Simulation summary

DFT (PBEsol) predicts that TiPtHg (P4/nmm) has a cell volume V (6 atoms) of 103.6 Å³.
r2SCAN+rVV10 gives Mg$_2$Cd$_5$Zn$_2$S$_9$ (C2) a unit cell volume of 830.2 Å³ and a number of atoms in the cell of 36.
r2SCAN+rVV10 predicts that BaSrS$_2$ (P6$_3$/mmc) has a volume of the unit cell of 236.6 Å³, a number of formula units Z of 2 and a volume per atom of 29.57 Å³.
spline MEAM (force field) predicts that W (Pm$\bar{3}$n) has a volume of the unit cell (8 atoms) of 127.0 Å³.
r2SCAN meta-GGA predicts that TiSi (P2$_1$) has a volume of the unit cell (8 atoms) of 119.0 Å³.
r2SCAN+rVV10 predicts that L10 NiPt has a unit cell volume (Z = 1) of 25.93 Å³ and a volume per atom of 12.97 Å³.
HSE06+D3(BJ) gives InTeI (P$\bar{1}$) a unit cell volume (Z = 2) of 218.9 Å³.
r2SCAN+rVV10 gives AuCu3-type YSn$_3$ a unit cell volume of 102.0 Å³ and a number of formula units Z of 1.
DFT-LDA predicts that NbTi$_2$Se$_6$ (C2/m) has a cell volume V (18 atoms) of 363.6 Å³ and a volume per atom of 20.20 Å³.
DFT (PBEsol) gives SrCaMgPBi (Cmc21) a unit cell volume (Z = 4) of 568.6 Å³ and a volume per atom of 28.43 Å³.
DFT-LDA predicts that Sc$_2$CS (P3m1) has a conventional cell volume (Z = 1) of 75.15 Å³ and a volume per atom of 18.79 Å³.
r2SCAN meta-GGA gives MgTi$_2$CN$_2$ (Immm) a unit cell volume (12 atoms) of 119.4 Å³.
r2SCAN meta-GGA gives Ca$_2$SiO$_4$ (P2$_1$/m) a cell volume V (14 atoms) of 181.7 Å³.
DFT (PBE) predicts that CdZn$_5$O$_6$ (P31m) has a unit cell volume of 157.1 Å³ and a number of atoms in the cell of 12.
MACE-MPA-0 (machine-learned potential) gives Ag$_3$PO$_4$ (P$\bar{4}$3n) a unit-cell volume (16 atoms) of 229.8 Å³ and a volume per atom of 14.36 Å³.
r2SCAN+rVV10 predicts that C$_{34}$H$_{18}$O$_{20}$Sr$_5$ (P$\bar{1}$) has a unit-cell volume of 843.1 Å³ and a number of atoms in the cell of 77.